- L12 Mn₃Ge (Pm3̄m), Mn-site Fe, 1 in 24: r2SCAN substitution energy -0.05 eV